Simulation summary

Q: What does r2SCAN meta-GGA give for orthorhombic MnRhPtGa in Pmmm, No. 47?
A: The per-atom electron population of the occupied Ga(4s) states is 1.2, the Ga 4s-band center vs. EF (occupied states) is -7.55 eV, the per-atom electron population of the occupied Ga(4p) states is 2.3 and the Ga 4p-band center vs. EF (occupied states) is -4.29 eV.